Computed values

As<sub>2</sub>TeSe<sub>2</sub> [No. 12], (201) face
functional: r2SCAN+rVV10
surface ionization energy: 5.3 eV

Ba3B6O11F2 [P21], (10-1) surface, ending in 3 O over O, from the bulk band edges
functional: HSE06
surface ionization energy: 7.6 eV

Ba(BF<sub>4</sub>)<sub>2</sub> [No. 12], (100) face, outermost layer F, subsurface B, from the bulk band edges
functional: HSE06
surface ionization energy: 12.5 eV

BaAl<sub>2</sub>Te<sub>4</sub> [No. 125], (100) face, outermost layer 2 Te, subsurface BaAl<sub>2</sub>, from the bulk band edges
functional: r2SCAN+rVV10
surface ionization energy: 5.7 eV